crystal, space group, functional, mean electron mass within the layers [mₑ]
LaHI₂, R3m, r2SCAN+rVV10, 1.81